{"compound": "K2PbGeO4", "space_group": "Pmn2_1", "method": "r²SCAN", "E_hull [meV/atom]": 31, "atomization energy per atom [eV atom⁻¹]": 4.20, "calculated density [g/cm3]": 4.72, "SOC-corrected formation energy [eV atom⁻¹]": -1.700}
{"compound": "C4H8Li2O8", "space_group": "P-1", "system": "F substitutional on O, site multiplicity 2, Wyckoff letter i, coordinates 0.34, 0.23, 0.47", "method": "r²SCAN+rVV10 with HSE06 band edges", "number of unpaired spins in charge state +1": 0.00, "number of unpaired spins in charge state 0": 1, "number of unpaired spins in charge state -1": 0.00}